Computed values

When the (100) surface of Cs2HgClBr3 (Immm) (8.2 Å film) is calculated with LDA (remark: doubtful: it includes the strain energy of another functional's geometry), the surface energy is 0.22 J/m². When the (0001) surface of SrCuBi (P63/mmc) is calculated with r2SCAN, the surface energy is 0.84 J/m². When the (011) facet of O<sub>13</sub>Sc<sub>6</sub>Ti<sub>2</sub> (Amm2) is calculated with r2SCAN, the surface energy is 0.91 J/m². We ran r2SCAN on the (10-1) surface of SrTeO3 (P21/c) (ending in O over O and O) and found that its surface energy is 0.41 J/m². When the (1-10) facet of BLaN<sub>2</sub> (P-1) (a half layer of N termination above B) is calculated with r2SCAN, the surface energy is 1.09 J/m². When the (121) facet of B<sub>2</sub>CoW<sub>2</sub> (Immm) (spin polarization neglected) is calculated with r2SCAN, the surface energy is 3.57 J/m². We ran r2SCAN on the (0001) facet of ilmenite LiNbO<sub>3</sub> and found that its surface energy is 0.33 J/m². We ran r2SCAN on the (101) facet of Ca<sub>5</sub>Ga<sub>3</sub> (I4/mcm) (a half layer of Ca termination above Ca and Ga) and found that its surface energy is 0.82 J/m². When the (01-12) facet of LiNbO3-type FeInO<sub>3</sub> is calculated with r²SCAN+U, the surface energy is 1.32 J/m². We ran r²SCAN+SOC on the (001) facet of BLaNRh (P4/nmm) (14.9 Å thick layer) (remark: doubtful: it includes the strain energy of another functional's geometry) and found that its surface energy is 1.03 J/m². When the (01-1) facet of LiTe<sub>10</sub>Zr<sub>5</sub> (P-1) is calculated with r²SCAN+rVV10, the surface energy is 0.23 J/m². We ran EAM (force field) on the (100) facet of CoFeNi<sub>2</sub>Pt<sub>4</sub> (I4/mmm) (5.7 Å thick layer) and found that its surface energy is 2.54 J/m².